Simulation summary

## IrBaLi2Cl8 (P-1)
HSE06 results
maximum absolute local magnetic moment on Ir (atomic-sphere integration): 0.55 μ_B

## ordered Ba0.5Sr0.5InCl3 (R3)
r²SCAN+rVV10 results
E above hull: 102 meV per atom
E_coh per atom: 3.83 eV per atom
theoretical density: 3.57 g/cm3